compound	space group	functional	remark	result
MgAg3	I4/mmm	EAM (force field)	-	unit cell volume (Z = 2) 145.3 Å³
Fe2CoAu	Pmmm	GGA-PBEsol	-	cell volume 50.37 Å³; number of formula units Z 1
tin diselenide (SnSe2)	I-42d	r2SCAN+rVV10	-	unit cell volume (Z = 4) 368.8 Å³
TlLaTe4	P4/nbm	r2SCAN+rVV10	-	cell volume V 417.7 Å³; number of atoms in the cell 12
PrAuAl	Pnma	r²SCAN	-	volume of the unit cell 271.1 Å³; number of formula units Z 4
SiGe	I-4m2	AM05	-	unit cell volume (4 atoms) 66.43 Å³
HoRh2B2C	I4/mmm	GGA-PBEsol	not the ground state	volume of the unit cell (12 atoms) 144.4 Å³; volume per atom 12.03 Å³
Ag5Pb2O6	C2/m	r²SCAN	-	volume of the conventional unit cell 408.7 Å³; number of formula units Z 2; volume per atom 15.72 Å³
B19 TiAu	-	GGA-PBEsol	-	unit-cell volume (4 atoms) 64.94 Å³
GaAl3Bi4	P-4m2	AM05	-	conventional cell volume 259.9 Å³; number of atoms in the cell 8; volume per atom 32.49 Å³
MnCu3	Cmmm	GGA-PBEsol	not the ground state	cell volume V 95.48 Å³; number of formula units Z 2; volume per atom 11.93 Å³
B2 NbRu	Pm-3m	LDA	-	cell volume V 30.21 Å³; number of atoms in the cell 2; volume per atom 15.11 Å³